First-principles data

| Compound | Symmetry | Functional | Remark | Net magnetic moment [μB per formula unit] |
|---|---|---|---|---|
| TbY3Au2As4 | P63/mmc | DFT (r2SCAN) | 4f moments left out | 0.00 |
| orthorhombic AcLiS₂ | P2₁2₁2₁ | DFT (r2SCAN) | - | 0.00 |
| CdGaAl3Sb4Se | R3m | r2SCAN+rVV10 | - | 0.00 |
| orthorhombic Ag₂GeO₃ | P2₁2₁2₁ | DFT (r2SCAN) | - | 0.00 |
| orthorhombic V₂IrO₇ | Cmmm | r2SCAN+rVV10 | the magnetic order is undecided | 0.25 |
| rhombohedral PtFeF₆ | R-3 | vdW-DF-cx | - | 4.0 |
| orthorhombic CrEuH₅ | Pnma | DFT (r2SCAN) | - | 4.1 |
| cubic InF₂ | Fm-3m | r2SCAN+rVV10 | - | 0.00 |
| Gd12Al16Si3O48 | R3 | DFT (r2SCAN) | the magnetic order is undecided | 14.00 |
| monoclinic AlNi₃LiO₅ | C2/m | r2SCAN+U | - | 0.00 |
| orthorhombic MnCs₂Br₄ | Pnma | r2SCAN+rVV10 | - | 0.00 |
| YIn2S4 | R-3m | r2SCAN+rVV10 | - | 0.00 |